crystal; space group; theory; remark; magnetic moment per formula unit [μB]
Ta4Pd; I4/mmm; r2SCAN; -; 0.00
FeAg₈; I4/mmm; PBEsol; another spin order may be lower; 2.94
Fe₄OF₇; Cm; r²SCAN+U; -; 1.00
CuCoP; P4/nmm; HSE06; -; 0.67
Sr(OCN)₂; Fdd2; r2SCAN; -; 0.00
MnAl2O4; Pnma; r²SCAN+U; -; 0.00
LaCeO₃; P3m1; PBEsol; another spin order may be lower; 1.0
CeCuOTe; P4/nmm; HSE06; another spin order may be lower; 1.0
Mg₃Pd₃Zn₂; R3m; r²SCAN+rVV10; -; 0.00
Ag₂₄CoP₂₄S₂₃; P1; r2SCAN; the magnetic order is undecided; 1.00
Co₃Si; Fm3̄m; PBEsol; -; 3.73
Ni₂TiSnO₆; R3; PBEsol; another spin order may be lower; 4.0
Ni₄SiSe; I4/mmm; r²SCAN+rVV10; the magnetic order is undecided; 0.21
Ba₂InTiO₆; Fm3̄m; r2SCAN; -; 1.0
NaBa₂RuO₆; Fm3̄m; r²SCAN+rVV10; another spin order may be lower; 0.99
Bi₃MgZn₂O₈; P1̄; r2SCAN; -; 0.57
Sr₅NiPd₂Zn₂; Pnma; r2SCAN; -; 0.00
BaGeO₂Te; Ima2; r²SCAN+rVV10; -; 0.00
VMnGaC; P3̄m1; r2SCAN; -; 2.43
PF3·H2O; P21; r²SCAN+rVV10; -; 0.00
CsLiIr₂Se₄; P6₃/mmc; PBE; -; 0.00
NaMoF₆; Fm3̄m; r2SCAN; -; 1.00
CuBe₃AlO₅; P6₃mc; PBEsol; -; 0.00
IrPtSi₃; Pnma; r2SCAN; -; 0.00
RuW₇S₁₆; Cm; HSE06+D3; -; 0.00
Ba₂EuWO₆; Fm3̄m; r2SCAN; -; 7.0
Ba₂CuSi₂O₇; P4̄2₁m; HSE06; other calculations of this phase find no net moment; 1.00
K4Zn4BiP3; Cm; r²SCAN+rVV10; -; 0.00
LuMnNO; P4/mmm; LDA; not the ground state; 4.44
Sr₇Pd₄; C2/m; r2SCAN; -; 0.00
BaAl2H8; R-3m; r2SCAN; -; 0.00
fluorite neptunium(IV) oxide; -; LDA (VWN); -; 3.0